Cu3Ga2P4 (Amm2, #38) | PET-MAD, harmonic, on a structure that the potential relaxed and DFT didn't | edge ratio ν_high/ν_low of the lowest-lying vibrational band gap predicted by an ML potential (1 for a gapless spectrum): 1 | zero-point energy from a machine-learned potential: 39.6 meV/atom | vibrational entropy at 298 K from a machine-learning potential: 266.4 J/(mol K)
La2ZnSe (Cmcm, #63) | r2SCAN+rVV10 | distance to the convex hull: 47 meV/atom | E_coh per atom: 4.46 eV per atom | density of states at the Fermi level: 0.57 per eV per atom | band-structure Sommerfeld coefficient γ_band: 5.36 mJ/(mol K²) | ρ: 6.20 g cm⁻³
SrRh2Zn2 (I4/mmm, #139), (100) face, film thickness 4.3 Å | PBEsol+DMFT | coefficient of the T-linear term in the electronic heat capacity: 5.330 mJ/(mol K²)
Cs2AgU3S8 (Cm, #8) | r2SCAN+rVV10 | distance to the convex hull: 61 meV/atom | E_coh per atom: 4.91 eV per atom | density of states at the Fermi level: 0.11 per eV per atom | band-structure Sommerfeld coefficient γ_band: 3.5 mJ/(mol K²) | ρ: 4.96 g cm⁻³ | formation energy E_f calculated with spin–orbit coupling (SOC): -1.536 eV per atom